DFT results

HSE06 gives TiPt6Pd intermetallic in P4/mmm a conventional cell volume of 119.6 Å³ and a number of atoms in the cell of 8.

r2SCAN+rVV10 gives copper niobium sulfide (CuNb2S4) in Pnnm a unit cell volume (Z = 2) of 236.9 Å³ and a volume per atom of 16.92 Å³.

PBE gives yttrium chromium vanadium oxide (YCrV2O6) in C2/c a cell volume V of 450.0 Å³ and a number of atoms in the cell of 40.

r2SCAN gives titanium tantalum aluminum carbide (Ti2TaAlC2) in P63/mmc a volume of the unit cell (Z = 2) of 155.3 Å³ and a volume per atom of 12.94 Å³.

PET-MAD-S 1.6 (machine-learned potential) gives AlIn3N4 in Cm a cell volume V (16 atoms) of 226.2 Å³.

PBEsol gives Co3Ti3Ge2Si in P-6 a conventional cell volume of 117.3 Å³ and a number of formula units Z of 1.

PBEsol gives ZnCaPH in P63mc a cell volume (Z = 2) of 128.9 Å³ and a volume per atom of 16.12 Å³.

PBE predicts that SrFe2SnO6 in P4/mmm has a unit cell volume (Z = 1) of 113.5 Å³ and a volume per atom of 11.35 Å³.